DFT results

OsBr$_{3}$Cl$_{2}$ (space group P$\bar{1}$, triclinic)
functional: r2SCAN+rVV10
sizes of spin moments (with spin-orbit coupling, Os): 1.33 μB